DFT results

| Formula | Space group | Case | Theory | Remark | Result |
|---|---|---|---|---|---|
| CaMg(AsO4)F | C2/c | Ca vacancy | r²SCAN with HSE06 band edges | - | (-/2-) defect level above the top of the valence band 2.33 eV; (-/2-) defect level below the bottom of the conduction band 3.99 eV |
| SiSe2 | I-42d | As on Si's site | r²SCAN+rVV10 with HSE06 band edges | further charges may be stable | (+/0) defect level above the top of the valence band 1.23 eV; (+/0) defect level below the bottom of the conduction band 2.05 eV; (0/-) defect level above the top of the valence band 1.58 eV; (0/-) defect level below the bottom of the conduction band 1.70 eV; (-/3-) defect level above the top of the valence band 3.24 eV; (-/3-) defect level below the bottom of the conduction band 0.03 eV |